First-principles data

Within DFT (r2SCAN), Ga₃NP₂ (P6₃mc, hexagonal) is found to have a unit cell volume (Z = 2) of 206.1 Å³. Within MACE-MPA-0 (machine-learned potential), VMoN2 (P-6m2) is found to have a unit cell volume (Z = 2) of 76.06 Å³. Within DFT (PBEsol), NbMo₃ (Immm, orthorhombic) is found to have a unit cell volume (16 atoms) of 252.9 Å³. Mg₂AuIn (Pmm2, orthorhombic) was studied in DFT (PBE), where its unit cell volume equals 84.52 Å³ and its number of atoms in the cell equals 4. Within DFT (PBEsol), Hf₃TiSn₈ (P422, tetragonal) is found to have a unit cell volume of 283.3 Å³, a number of formula units Z of 1 and a volume per atom of 23.61 Å³. Within PET-OMat-S (machine-learned potential), TiAl3-type Pd₃In (I4/mmm, tetragonal) is found to have a unit cell volume of 131.6 Å³, a number of formula units Z of 2 and a volume per atom of 16.45 Å³. Cs₂AgScCl₆ (Fm-3m, cubic) was studied in DFT (r2SCAN), where its unit cell volume (Z = 4) equals 1148 Å³ and its volume per atom equals 28.70 Å³. Within DFT (PBEsol), Hf₅MoRu₄ (P4/mmm, tetragonal) is found to have a unit cell volume (Z = 1) of 167.6 Å³. CrFeNi₂B₄ (Pmm2, orthorhombic) was studied in DFT (r2SCAN), where its unit cell volume (Z = 1) equals 64.40 Å³. Within hybrid DFT (HSE06), Zr₃Ru (Immm, orthorhombic) is found to have a unit cell volume of 160.5 Å³ and a number of atoms in the cell of 8. CaAl₂S₄ (Cccm, orthorhombic) was studied in PET-OMAD-S (machine-learned potential), where its unit cell volume (Z = 4) equals 594.8 Å³. Within DFT (r2SCAN), SnGeO₄ (R-3m, rhombohedral) is found to have a unit cell volume (hexagonal axes) of 883.9 Å³ and a number of formula units Z of 6. CdZn3S3Se (P3m1) was studied in DFT (PBEsol), where its unit cell volume equals 170.8 Å³, its number of formula units Z equals 1 and its volume per atom equals 21.35 Å³. vacancy-ordered double perovskite Rb₂PtI₆ was studied in PET-OMat-S (machine-learned potential), where its unit cell volume (36 atoms) equals 1531 Å³ and its volume per atom equals 42.52 Å³. Cs₂KRbTe₆ (Cm, monoclinic) was studied in MS2, where its unit cell volume equals 851.4 Å³, its number of formula units Z equals 2 and its volume per atom equals 42.57 Å³. Cd(OH)2 (Pna21) was studied in r²SCAN+D4, where its unit cell volume equals 198.8 Å³ and its number of formula units Z equals 4. δ′-NbN (P6₃/mmc, hexagonal) was studied in PET-OMAD-S (machine-learned potential), where its unit cell volume (Z = 2) equals 41.80 Å³ and its volume per atom equals 10.45 Å³. TaPd₂Pt (P4/mmm, tetragonal) was studied in MS-B86bl, where its unit cell volume (Z = 1) equals 60.90 Å³ and its volume per atom equals 15.22 Å³. Within PET-OMat-S (machine-learned potential), VNi₅ (Cmmm, orthorhombic) is found to have a unit cell volume of 132.2 Å³, a number of atoms in the cell of 12 and a volume per atom of 11.02 Å³. BeS (P4₂/mnm, tetragonal) was studied in N12, where its unit cell volume (Z = 4) equals 115.1 Å³ and its volume per atom equals 14.38 Å³. CsPN₂ (Fd-3m, cubic) was studied in DFT (LDA), where its unit cell volume (32 atoms) equals 431.2 Å³. Within DFT (r2SCAN), LiBaP (P63/mmc) is found to have a unit cell volume (Z = 2) of 154.1 Å³ and a volume per atom of 25.69 Å³. Within DFT (r2SCAN), Th5Ge4Se (Immm) is found to have a unit cell volume (Z = 2) of 560.4 Å³ and a volume per atom of 28.02 Å³. Within DFT (PBEsol), SrIrZnGa (R3m) is found to have a unit cell volume (hexagonal axes, 12 atoms) of 264.3 Å³ and a volume per atom of 22.02 Å³.